Calculated properties

Tm4O4(BO3)Cl (space group #14), Vac_O defect, 4e site (0.08, 0.62, 0.59)
functional: DD-RSH-CAM
remark: further charges may be stable; 4f levels left out
(−/2−) charge transition level above the VBM: 7.21 eV
(−/2−) charge transition level below the CBM: 0.87 eV

CuAu-ordered GaAlN2, Mg_Al defect
functional: r2SCAN with HSE06 band edges
remark: further charges may be stable
(0/−) charge transition level above the VBM: 0.80 eV
(0/−) charge transition level below the CBM: 3.37 eV

Hg2ZnS3 (space group Cmc21), S vacancy, site 8b at 0.16 0.18 0.39
functional: r2SCAN with HSE06 band edges
(2+/0) charge transition level above the VBM: 0.78 eV
(2+/0) charge transition level below the CBM: 0.48 eV

AgSnO(AsO4) (space group #15), H_i defect
functional: HSE06 hybrid DFT
(+/0) charge transition level above the VBM: 2.25 eV
(+/0) charge transition level below the CBM: 0.04 eV

zinc-blende ZnO, H_i defect
functional: r2SCAN with HSE06 band edges
(+/0) charge transition level above the VBM: 2.37 eV
(+/0) charge transition level below the CBM: 0.03 eV
observed: ZnO (P63mc): defect level below the conduction band 0.05 eV (for H, donor, interstitial)

Y6SeO12 (space group R-3), N on O's site, site 18f at 0.04 0.18 0.89
functional: r2SCAN with HSE06 band edges
(+/0) charge transition level above the VBM: 1.34 eV
(+/0) charge transition level below the CBM: 2.58 eV
(0/−) charge transition level above the VBM: 2.14 eV
(0/−) charge transition level below the CBM: 1.78 eV

diamond cubic elemental silicon, In_Si defect
functional: HSE06 hybrid DFT
(0/−) charge transition level above the VBM: 0.14 eV
(0/−) charge transition level below the CBM: 1.01 eV
observed: Si (Fd-3m): defect level above the valence band 0.16 eV (for In, deep acceptor), defect level above the valence band 0.16 eV (for In, 300 K, acceptor)

BaP8 (space group #2), Ge_P defect, 2i Wyckoff site with reduced coordinates (0.1, 0.73, 0.96)
functional: r2SCAN with HSE06 band edges
(+/0) charge transition level above the VBM: 0.21 eV
(+/0) charge transition level below the CBM: 1.23 eV
(0/−) charge transition level above the VBM: 0.43 eV
(0/−) charge transition level below the CBM: 1.02 eV

3C-carborundum, Vac_Si-B_Si complex
functional: r2SCAN meta-GGA
remark: B_Si–v_Si(0) can rearrange into a lower defect; B_Si–v_Si can rearrange into a lower defect
(0/−) charge transition level above the VBM: 0.70 eV

antimony thiophosphate (SbPS4) (space group #2), F_S defect, 2i Wyckoff site with reduced coordinates (0.24, 0.63, 0.66)
functional: DD-RSH-CAM
(+/−) charge transition level above the VBM: 2.07 eV
(+/−) charge transition level below the CBM: 1.15 eV

Te2SO7 (space group #31), Cl_O defect, 4b site (0.24, 0.91, 0.87)
functional: HSE06 hybrid DFT
remark: further charges may be stable
(+/−) charge transition level above the VBM: 3.25 eV
(+/−) charge transition level below the CBM: 1.71 eV

W2O3(PO4)2 (space group Pnma), interstitial O
functional: r2SCAN with HSE06 band edges
(2+/+) charge transition level above the VBM: 1.07 eV
(2+/+) charge transition level below the CBM: 2.89 eV
(+/0) charge transition level above the VBM: 2.12 eV
(+/0) charge transition level below the CBM: 1.84 eV
(0/2−) charge transition level above the VBM: 3.35 eV
(0/2−) charge transition level below the CBM: 0.61 eV